Computed values

formula; space group; theory; mass-specific heat capacity at 300 K [kJ/(kg K)]
tetragonal GeS2; I-42d; r²SCAN; 0.483